compound	space group	theory	remark	result
Cu9Ge	P-1	r2SCAN	-	cell volume V (10 atoms) 117.9 Å³
zincblende AlAs	F-43m	PET-OMAD-S (machine-learned potential)	-	unit-cell volume (Z = 4) 183.2 Å³
wurtzite InP	-	PBE	-	conventional cell volume (Z = 2) 105.7 Å³; volume per atom 26.44 Å³
Ti2N2O	C2/m	HSE06	-	unit cell volume 215.6 Å³; number of formula units Z 4
AlP	P42/mnm	BLYP	-	volume of the unit cell (8 atoms) 184.3 Å³
VZr5C6	C2/m	PBEsol	-	unit cell volume 288.8 Å³; number of atoms in the cell 24
2H-WSSe	-	PBE+D3(BJ)	-	unit cell volume (6 atoms) 111.3 Å³
orthorhombic BaF2	-	r2SCAN	-	unit cell volume (12 atoms) 214.6 Å³
HfSe	Pnma	r2SCAN+rVV10	-	unit-cell volume (Z = 4) 156.6 Å³; volume per atom 19.57 Å³
LaPtAuCd2	P4/nmm	r2SCAN	-	unit cell volume (Z = 2) 229.3 Å³
Sc4GeSe3	Cmmm	PBEsol	-	unit-cell volume (16 atoms) 317.8 Å³; volume per atom 19.86 Å³
Pd3Au3Sn2	Pmm2	PET-OMat-S (machine-learned potential)	-	unit cell volume 142.9 Å³; number of formula units Z 1
BePbAs2	R3m	PBEsol	-	volume of the conventional unit cell (hexagonal axes, 12 atoms) 277.5 Å³
CaScAgTe3	Cmcm	PBEsol	-	conventional cell volume (Z = 4) 636.4 Å³
beta-Co	-	WC	-	unit-cell volume (4 atoms) 41.93 Å³
MnGaNbO6	P42nm	r2SCAN+U	-	conventional cell volume 185.8 Å³; number of atoms in the cell 18
Cu3VS4	I-42m	r2SCAN+rVV10	-	cell volume V (16 atoms) 280.0 Å³
B2 ScCu	-	vdW-DF3-opt2	-	cell volume V (Z = 1) 33.62 Å³
RbAg2Au3	P6/mmm	r2SCAN	-	conventional cell volume (6 atoms) 131.5 Å³
C5H7BrO2	P212121	r2SCAN+rVV10	-	cell volume V 582.0 Å³; number of atoms in the cell 60
Fe2Co3Ni3	P-4m2	PBEsol	-	unit cell volume 84.55 Å³; number of atoms in the cell 8
Cs2ZnMgI2Br4	I4/mmm	PBEsol	-	volume of the unit cell 651.2 Å³; number of formula units Z 2
Li10N3Br	P-6m2	HSE06	-	cell volume (Z = 1) 178.5 Å³
CoTe5	P2/m	PET-OMat-S (machine-learned potential)	doubtful	unit cell volume 181.8 Å³; number of atoms in the cell 6; volume per atom 30.30 Å³
SrZnInGe2	Imm2	optB88-vdW	-	unit cell volume 245.1 Å³; number of formula units Z 2
rutile TiO2	-	PBE	-	volume of the conventional unit cell 64.19 Å³; number of atoms in the cell 6; volume per atom 10.70 Å³
CsKCoO3	Cmcm	r2SCAN+U	-	cell volume V 417.1 Å³; number of formula units Z 4; volume per atom 17.38 Å³
Hf3Si	Pm-3m	r2SCAN	-	unit cell volume (4 atoms) 76.92 Å³
AgAuCdO2	C2/c	SevenNet-0 (machine-learned potential)	-	volume of the conventional unit cell (Z = 4) 373.8 Å³
Ca3PbSe4	Pmmm	r2SCAN	-	unit cell volume (Z = 1) 217.0 Å³
MnSn2TaO8	Imm2	MACE-MPA-0 (machine-learned potential)	-	volume of the conventional unit cell (48 atoms) 581.3 Å³
vacancy-ordered double perovskite Cs2PtCl6	Fm-3m	PBEsol	-	unit-cell volume (Z = 4) 1060 Å³; volume per atom 29.44 Å³